According to r2SCAN, Cu6TaVSe8 (P-4m2) has an E(VB) − E(VB−1) of 0.00 eV.

According to r2SCAN, CePaC2 (10-14) (R-3m) (remark: on (10−14), next to C, Ce and Pa) has an energy of dissociatively adsorbed N2 with adjacent fragments, using the r²SCAN functional of -2.34 eV.

According to r2SCAN+rVV10, the interface between Ta(110) and Al-terminated Ti2AlC(0001) has an interfacial cleavage energy of 4.16 J m⁻², an interfacial work of adhesion (bounded above by 2γ of the metal) of 4.16 J m⁻², a contact angle of 63.0 deg and an interface spacing of 2.27 Å.

At the r2SCAN level, RbHf2N3 (I4/mmm) shows a modulus of elasticity in shear of 72 GPa and a modulus of elasticity of 187 GPa.

At the HSE06 + spin-orbit coupling level, electrons in InAsO3 (R3m) shows a Seebeck coefficient S at T = 900 K and doping concentration 1e+18 cm⁻³ of -539 μV/K, a Seebeck coefficient S at T = 900 K and doping concentration 1e+19 cm⁻³ of -342 μV/K and a Seebeck coefficient S at T = 900 K and doping concentration 1e+20 cm⁻³ of -159 μV/K.

According to r2SCAN+rVV10, CoIr2SeS3 (10-14) (R-3m) has a surface formation energy of 1.44 J m⁻².

At the r2SCAN+rVV10 with HSE06 band edges level, Tb on the Sr site (Tb_Sr) in Sr2ZnP2 (Cmc21) (Wyckoff 4a (0, 0.03, 0), at the chemical potential limit that most favors the defect) shows a formation energy for EF in the middle of the band gap of 0.33 eV.

According to r2SCAN+rVV10, C13H9CoNO5 (C2/c) has a 2p-projected electron count per C site in the occupied bands of 2.5, a mean energy of the filled carbon 2p states measured from the valence band edge of -6.41 eV, a 2p-projected electron count per O site in the occupied bands of 4.7 and a mean energy of the filled oxygen 2p states measured from the valence band edge of -4.96 eV.

At the PBEsol level, MgIn2S4 (P-42m) shows a ΔEf of -0.81 eV per atom.

At the r2SCAN level, NaOsF6 (R-3) shows a ΔEf of -2.30 eV per atom.

At the r2SCAN+rVV10 level, C12H14N2O2S (P21) shows an E(VB) − E(VB−1) of 0.00 eV.

According to r2SCAN+rVV10, ZrGeTeSe3 (Cmc21) (at 300 K) has a median phonon mean free path for heat conduction of 49 nm, a median phonon group velocity (heat-carrying modes) of 1.8 km s⁻¹ and a median phonon scattering time for heat-carrying modes of 24 ps.

According to r2SCAN+rVV10, MgInGaTe2Se2 (C2) has a ρ_calc of 4.93 g cm⁻³ and a cohesion energy of 3.29 eV per atom.

According to r2SCAN, AgAu4Sn (C2/m) has a real permittivity ε′ at 633 nm of -19 and an imaginary part of the dielectric constant at a wavelength of 633 nm of 14.

At the r2SCAN-L level, Nb5AsTe2 (Pm) (distant dopant pair) (remark: doubtful: it includes the strain energy of another functional's geometry) shows a defect pairing energy (negative when pairing is favourable) of -1.159 eV.

At the r2SCAN level, La3Au4Si2 (C2/m) shows a plasma frequency of 2.84 eV, an RMS Fermi velocity of 4.86 ×10⁵ m/s, an interconnect figure of merit ρλ of 33.2 ×10⁻¹⁶ Ω m², a plasma frequency along the direction where it is lowest of 2.00 eV, a maximum plasma frequency of 3.41 eV and a ρ × λ (best axis) of 25.1 ×10⁻¹⁶ Ω m².

According to r2SCAN + spin-orbit coupling, MnRh2Ir5 (I4/mmm) has a MAE per unit volume of -9.89 MJ/m³, a magneto-crystalline anisotropy energy E_MCA of -6.9 meV per magnetic atom and a spin magnetization of 0.22 T.

At the r2SCAN+rVV10 level, BaHgPaBr6 (P-31c) shows a Pa spin moment magnitude (with SOC) of 0.90 μB and a total spin moment M_spin with spin–orbit coupling (SOC) of 0.93 μB per formula unit.

At the HSE06 level, the Y 3d5/2 core level of Y2WO6 (P2/c) shows an electron binding energy with the valence band edge Ev taken as zero of 153.06 eV.

At the r2SCAN level, CaRh (Cmcm) (element: Rh) shows a mean Rh 3d5/2 core-level shift due to screening of 0.23 eV.

At the r2SCAN shifted to the HSE06 gap level, Ag2Cr2O7 (P-1) shows a calculated energy difference ΔE (absorption onset minus band gap) of 0.07 eV, a photon energy hν at the 10 per micron onset of direct absorption of 2.69 eV, an α_dir(589 nm) of 0.00 per μm and an ideal solar cell efficiency η (thickness L = 0.5 μm, direct absorption) of 10.9 %.

According to r2SCAN, La3In5O12 (Ia-3d) has a 5d-projected electron count per La site in the occupied bands of 1.1, a mean energy of the filled lanthanum 5d states measured from the valence band edge of -2.05 eV, a 4f-projected electron count per La site in the occupied bands of 0.2, a mean energy of the filled lanthanum 4f states measured from the valence band edge of -1.11 eV, a 5s-projected electron count per In site in the occupied bands of 0.6 and a mean energy of the filled indium 5s states measured from the valence band edge of -4.21 eV.

According to r2SCAN+rVV10, TlBi2SbTe2I6 (112) (C2) has a surface formation energy of 0.21 J m⁻².

At the r2SCAN level, a neutral Ge vacancy in Sc4Ru7Ge6 (Im-3m) (Ge-rich) shows a defect formation enthalpy ΔHf of 2.97 eV.